DFT results

1. scheelite yttrium orthoniobate: GGA-PBEsol unit cell volume 290.7 Å³, number of atoms in the cell 24
2. rhombohedral Mo₄Nb (R3̄m, rhombohedral): PET-OMat-S (machine-learned potential) cell volume V (hexagonal axes) 243.5 Å³, number of formula units Z 3, volume per atom 16.24 Å³